Computed values

r²SCAN gives stannite-type GaZn2CuS4 a lattice thermal conductivity in its best direction at 300 K by the Boltzmann equation in r2SCAN of 16.61 W/(m K).

r²SCAN predicts that 4H-ZnS (space group P63mc) has a lattice thermal conductivity in its best direction at 300 K by the Boltzmann equation in r2SCAN of 31.35 W/(m K).